r2SCAN meta-GGA gives Mo<sub>2</sub>HgPbS<sub>4</sub> (space group P-3m1, no. 164) a conventional cell volume (Z = 1) of 179.8 Å³.
DFT (PBE) predicts that Cu<sub>6</sub>VZr (space group Pmm2, no. 25) has a unit cell volume of 108.0 Å³ and a number of atoms in the cell of 8.
r²SCAN+rVV10 gives In<sub>2</sub>CdCo (space group P4<sub>2</sub>/mnm, no. 136) a unit cell volume (16 atoms) of 316.3 Å³ and a volume per atom of 19.77 Å³.
r2SCAN meta-GGA predicts that PdPtSn2 (space group P-3m1) has a unit cell volume of 81.04 Å³, a number of formula units Z of 1 and a volume per atom of 20.26 Å³.
r2SCAN meta-GGA predicts that cubic MoC (space group Fm-3m) has a unit cell volume of 83.14 Å³ and a number of formula units Z of 4.
r²SCAN+rVV10 gives In<sub>5</sub>As<sub>3</sub>S<sub>3</sub> (space group Cm, no. 8) a volume of the unit cell (22 atoms) of 604.8 Å³.
PET-MAD-S 1.6 (machine-learned potential) gives hafnia (space group Pbca, no. 61) a volume of the unit cell of 277.6 Å³ and a number of formula units Z of 8.
r²SCAN+D3(BJ) predicts that ReNbS<sub>2</sub>Te<sub>2</sub> (space group P-6m2, no. 187) has a unit cell volume of 132.9 Å³ and a number of formula units Z of 1.
r²SCAN+U predicts that U<sub>2</sub>O<sub>2</sub>Cl<sub>5</sub> (space group Cmmm, no. 65) has a cell volume (Z = 2) of 484.4 Å³ and a volume per atom of 26.91 Å³.
DFT (PBE) predicts that SiGe<sub>3</sub>O<sub>8</sub> (space group C2, no. 5) has a unit cell volume of 370.8 Å³ and a number of formula units Z of 2.
DFT (PBEsol) predicts that Cu<sub>3</sub>Ba<sub>4</sub>Ge<sub>20</sub> (space group Pm-3n, no. 223) has a unit cell volume (Z = 2) of 1197 Å³.
DFT (PBE) predicts that MgCaH<sub>4</sub> (space group P2<sub>1</sub>/m, no. 11) has a conventional cell volume of 128.7 Å³ and a number of atoms in the cell of 12.
r²SCAN+rVV10 predicts that Li3FeSe2I2 (space group Pmc21) has a volume of the unit cell (Z = 2) of 425.3 Å³.
DFT (PBEsol) predicts that Cd<sub>4</sub>S<sub>2</sub>SeTe (space group C2/m, no. 12) has a unit cell volume of 352.4 Å³, a number of atoms in the cell of 16 and a volume per atom of 22.03 Å³.
TM predicts that RhHf (space group P4/mmm, no. 123) has a volume of the conventional unit cell (2 atoms) of 33.94 Å³.
r²SCAN+U predicts that MnCu<sub>3</sub>O<sub>6</sub> (space group Cmmm, no. 65) has a volume of the conventional unit cell (Z = 2) of 197.6 Å³ and a volume per atom of 9.880 Å³.
HSEsol gives TlScSe2 (space group R-3m) a volume of the conventional unit cell (hexagonal axes, Z = 3) of 302.2 Å³.
r2SCAN meta-GGA predicts that GaNaF<sub>4</sub> (space group C2, no. 5) has a conventional cell volume of 529.9 Å³ and a number of formula units Z of 6.
PET-OMAD-S (machine-learned potential) predicts that ScGaN2 (space group P4/mmm) has a cell volume V of 41.75 Å³ and a number of atoms in the cell of 4.
vdW-DF-cx predicts that zinc germanium nitride (space group P-6m2, no. 187) has a unit cell volume of 51.20 Å³, a number of formula units Z of 1 and a volume per atom of 12.80 Å³.
r2SCAN meta-GGA gives Ga2AlPAs2 (space group I-4m2) a unit-cell volume (Z = 2) of 263.1 Å³.
MS1 gives AgBaGe<sub>3</sub> (space group I4mm, no. 107) a cell volume V of 227.6 Å³ and a number of atoms in the cell of 10.
PET-OMat-S (machine-learned potential) predicts that PtRu (space group P-6m2, no. 187) has a cell volume of 29.40 Å³, a number of formula units Z of 1 and a volume per atom of 14.70 Å³.
r²SCAN+rVV10 gives SrPdF4 (space group I4/mcm) a unit cell volume (Z = 4) of 356.9 Å³.